DFT results

AlZr3N2 [P63/mmc], (10-11) surface, ending in Al (out of AlN) over Zr, Zr, N (out of AlN), Zr, N, AlN and Zr by r²SCAN -> E_vac − EF 3.44 eV